{"formula": "magnesium molybdenum oxide (MgMo₂O₄)", "sg": "Fd3̄m, cubic", "xc": "r2SCAN+U", "shear modulus [GPa]": 42.9, "Young's modulus [GPa]": 118, "Poisson ratio": 0.38, "density [g/cm³]": 5.49, "hydrostatic bulk modulus [GPa]": 158, "universal anisotropy index": 0.00}
{"formula": "intermetallic RhCu₂Ga", "sg": "P4/mmm, tetragonal", "xc": "OFR2", "density of states within about 0.2 eV of the Fermi level [states/eV per atom]": 0.224, "mean Fermi velocity [10⁵ m/s]": 6.690}